Simulation summary

formula	symmetry	method	result
ZrMnCoGe	F-43m	rev-vdW-DF2	volume of the conventional unit cell 217.8 Å³; number of formula units Z 4
bcc Ag	-	DFT-PBE	unit cell volume (2 atoms) 35.91 Å³
LiSrN	P63/mmc	r²SCAN+rVV10	unit cell volume 86.04 Å³; number of formula units Z 2
RbPbBiBr6	P-31c	r²SCAN+rVV10	unit cell volume 708.3 Å³; number of atoms in the cell 18; volume per atom 39.35 Å³